DFT results

Compound; Space group; Method; Cell volume V (Z = 4) [Å³]
orthorhombic YScO2Te; Cmmm; HSE06; 354.6